{"compound": "Fe2O3", "space_group": "P21/c", "method": "r2SCAN+U", "spin-phonon shift at Γ [cm⁻¹]": 46, "lowest optical vibration at Γ in either order [cm⁻¹]": 91}